DFT results

| formula | symmetry | method | result |
|---|---|---|---|
| Al3Zr | P4/mmm, #123 | LDA | cell volume 69.22 Å³; number of formula units Z 1; volume per atom 17.30 Å³ |
| perovskite LaNiO3 | R-3c, #167 | r²SCAN | cell volume (hexagonal axes, 30 atoms) 333.8 Å³ |
| Cu4BiAs | P4mm | PBEsol | cell volume 93.12 Å³; number of formula units Z 1 |
| SrBiO3 | I4/m, #87 | r²SCAN+rVV10 | cell volume 308.4 Å³; number of atoms in the cell 20 |